Computed values

formula & space group & theory & bulk modulus B [GPa] \\
\hline
La$_{2}$Pt$_{4}$In$_{3}$ & C2/m & r2SCAN meta-GGA & 97 \\